Simulation summary

Crystal, Space group, Case, Method, Result
Cu₂GaBSe₄, No. 82, hole transport, HSE06 + SOC, "Seebeck coefficient (1e+18 cm⁻³ doping, 900 K) 695 μV/K; Seebeck coefficient (1e+19 cm⁻³ doping, 900 K) 498 μV/K; Seebeck coefficient (1e+20 cm⁻³ doping, 900 K) 306 μV/K; Seebeck coefficient (1e+21 cm⁻³ doping, 900 K) 147 μV/K"
Sr₆IrSb₂, No. 189, -, r2SCAN+rVV10, electric field gradient V_zz at Sb 0.63 ×10²¹ V/m²; antimony electric field gradient (EFG) asymmetry parameter 0.00; size of the Sb NMR quadrupolar coupling C_Q 8.29 MHz; highest NQR transition frequency for Sb 2.49 MHz
ordered Mg₀.₅Zn₀.₅Se, No. 122, -, DFT-LDA, hole effective mass m_h* harmonically averaged over directions 0.342 mₑ; total energy with respect to the P-4m2 structure -5.77 meV/atom
Mg₄HgSeTe₄, No. 82, -, MACE-MPA-0 (machine-learned potential), arithmetic mean of the Voigt and Reuss shear moduli 13.82 GPa; Hill-averaged Young's modulus 36.68 GPa; elastic stiffness c11 50.80 GPa; elastic stiffness c12 25.95 GPa; elastic stiffness c13 29.69 GPa; elastic stiffness c33 46.47 GPa